DFT results

| compound | space group | functional | result |
|---|---|---|---|
| MgB2GeO6 | No. 148 | DFT-LDA | electron effective mass m* 1.02 m_0 |
| 3R-Nb2CS2 | - | r2SCAN+rVV10 | interband ε2 at 0.5 eV 46; interband ε2 at 0.75 eV 20; interband ε2 at 1 eV 6.5; interband ε2 at 1.25 eV 4.5; interband ε2 at 1.5 eV 4.0; interband ε2 at 2 eV 5.6 |